First-principles data

Crystal & Symmetry & Theory & Calculated onset–gap separation (E_onset − E_gap) [eV] & E_onset (direct absorption, α = 10/μm) [eV] & α_dir(589 nm) [per μm] & Ideal solar cell efficiency for a 0.5 μm thick absorber with direct absorption only [%] \\
\hline
SrCoRuO6 & P312 & r2SCAN+U shifted to the HSE06 gap & 0.38 & 1.55 & 27 & 21.9 \\
AcPdIrO6 & No. 163 & r2SCAN shifted to the HSE06 gap & 0.10 & 1.72 & 3.1 & 19.7 \\
Hg2PdNpO6 & C2/m & r2SCAN shifted to the HSE06 gap & 0.40 & 3.34 & 0.00 & 7.2 \\
Li2Sr3Si2 & No. 57 & r2SCAN shifted to the HSE06 gap & 0.46 & 1.44 & 66 & 17.1 \\
Ti2O3 & No. 8 & r2SCAN+U shifted to the HSE06 gap & 0.24 & 2.91 & 1.7 & 21.2 \\
C15H18N4 & No. 2 & r2SCAN+rVV10 shifted to the HSE06 gap & 0.03 & 2.38 & 0.00 & 14.1 \\
BiCoPaO5 & C2/c & r2SCAN+U shifted to the HSE06 gap & 0.30 & 4.02 & 0.00 & 5.1 \\
Rb2VIBr5 & No. 44 & r2SCAN+U+rVV10 shifted to the HSE06 gap & 0.25 & 1.72 & 9.4 & 25.5 \\